According to r2SCAN, a Sb substitutional on Se in Cd3SeTe2 (space group Cc) (substitution level 1/6) (remark: doubtful: the moment doesn't fit the electron count, so bands are partly filled on this k-mesh) has a total spin magnetic moment of the cell of 0.782 μB and a maximum site-projected spin moment of 0.187 μB. According to r2SCAN, the Mössbauer signal from 193Ir nuclei in Ti6IrSn (space group Amm2) has an iridium isomer shift referenced to metallic iridium of 1.70 mm/s. At the r2SCAN level, CrIr2Pt (space group P4/mmm) shows a DOS at EF with SOC of 0.77 per eV per atom and a SOC-corrected cohesive energy of 5.58 eV/atom. At the r2SCAN level, HoCuIn (space group P-62m) shows an E_form of -0.51 eV/atom. According to HSE06+D3(BJ), Nb3Te2 (space group I4/mmm) (+2% (001) biaxial strain) has a softest optical mode frequency at q = 0 (negative if unstable) of 49.07 cm⁻¹. According to r2SCAN+U, Sr2CoMoO6 (space group P21/c) has a mean Bader basin volume V_Bader of Sr of 15.7 Å3, a mean Bader basin volume V_Bader of Co of 8.7 Å3, a mean Bader basin volume V_Bader of Mo of 8.2 Å3 and a mean Bader basin volume V_Bader of O of 12.6 Å3. According to r2SCAN, Sr2MgIn8 (space group P4/mmm) has a modulus of rigidity of 19.4 GPa, a Young's modulus of 49.6 GPa, a Poisson's ratio ν of 0.28, a ρ_calc of 6.07 g/cc, a bulk modulus under hydrostatic loading of 37.1 GPa and a universal anisotropy index (5G_V/GR + KV/KR − 6) of 0.56. According to HSE06, CdMnI4 (space group C2/m) has a computed minimum direct energy gap of 3.18 eV and a computed Eg (with SOC) of 2.75 eV. At the r2SCAN+U level, 2H-silver ferrite (space group P63/mmc) shows a mean Bader basin volume V_Bader of Ag of 18.4 Å3, a mean Bader basin volume V_Bader of Fe of 7.6 Å3 and a mean Bader basin volume V_Bader of O of 12.0 Å3. According to r2SCAN+rVV10, C7H6N2O5 (space group Cc) has an occupation n_2p per N atom of 1.9 and a VBM-referenced center of mass of the occupied N 2p partial DOS of -7.56 eV. According to r2SCAN+rVV10, C14H8N2 (space group P21/c) has an E_form of 0.10 eV/atom. According to HSE06 + spin-orbit coupling, ordered CdSe0.2S0.8 (space group R3m) has an intrinsic thermopower at 900 K with a scattering rate proportional to the density of states of -898 μV/K.